PBEsol gives Ru2CoNi (R-3m) a unit cell volume (hexagonal axes) of 143.9 Å³ and a number of atoms in the cell of 12.

optB86b-vdW gives AlC3Ta4 (P6_3/mmc) a unit cell volume of 203.5 Å³, a number of formula units Z of 2 and a volume per atom of 12.72 Å³.

PBE+U gives Dy4GdGa3 (I4/mcm) a unit cell volume (32 atoms) of 830.1 Å³.

r²SCAN+rVV10 predicts that Rb2SeTe (Pnma) has a unit cell volume of 599.0 Å³, a number of formula units Z of 4 and a volume per atom of 37.44 Å³.

PBEsol gives MoSe6Sr3 (P2_1/c) a unit cell volume of 541.0 Å³ and a number of formula units Z of 2.

PBEsol gives Ga3In2N6Y (P3m1) a unit cell volume (Z = 1) of 165.3 Å³ and a volume per atom of 13.78 Å³.

r²SCAN+U gives KBaPuBr6 (P42nm) a unit cell volume of 755.3 Å³, a number of formula units Z of 2 and a volume per atom of 41.96 Å³.

r2SCAN predicts that Ge5Ni2SiSr2 (Amm2) has a unit cell volume (20 atoms) of 373.6 Å³.

SG4 gives BaHfO7Sn2 (C2) a unit cell volume of 346.9 Å³ and a number of formula units Z of 2.

PBEsol predicts that C2FeGaMn6 (Fm-3m) (remark: doubtful) has a unit cell volume (40 atoms) of 434.0 Å³.

r2SCAN predicts that CaCo2O4 (P4122) has a unit cell volume of 290.6 Å³ and a number of atoms in the cell of 28.

HSE06 gives Mg4SSe2Te (I-42m) a unit cell volume of 430.8 Å³, a number of formula units Z of 2 and a volume per atom of 26.92 Å³.